Calculated properties

Crystal, Space group, Method, Result
Ni7Pt4, P-1, r2SCAN, cell volume (11 atoms) 138.3 Å³
SnSiO4, Cmmm, LDA, unit cell volume 116.3 Å³; number of atoms in the cell 12; volume per atom 9.691 Å³
YBi3Se4, Pm-3m, PBEsol, conventional cell volume (Z = 1) 217.2 Å³; volume per atom 27.15 Å³
GaAlS3, C2/m, r2SCAN, unit cell volume 378.1 Å³; number of atoms in the cell 20
MoOS, P4/nmm, r2SCAN+rVV10, cell volume V (Z = 2) 83.22 Å³
Na2Cu2NpS4, C2/m, r2SCAN, conventional cell volume 359.1 Å³; number of atoms in the cell 18; volume per atom 19.95 Å³
Ba2BiNbO6, P4/mmm, PBE, volume of the unit cell (10 atoms) 162.8 Å³; volume per atom 16.28 Å³
MoRu3, P-6m2, PBE, cell volume 56.97 Å³; number of atoms in the cell 4; volume per atom 14.24 Å³